DFT results

| crystal | space group | method | result |
|---|---|---|---|
| KBe2B3O7 | C2/c | r2SCAN | K 3p orbital occupancy per atom 6.0; band center ε_3p − E_VBM of occupied K states -10.44 eV; B 2p orbital occupancy per atom 1.1; band center ε_2p − E_VBM of occupied B states -4.56 eV; O 2p orbital occupancy per atom 5.0; band center ε_2p − E_VBM of occupied O states -2.80 eV |
| Ti4C2ON | P2/m | r2SCAN | N 2p orbital occupancy per atom 4.2; occupied N 2p band center relative to the Fermi level -5.03 eV |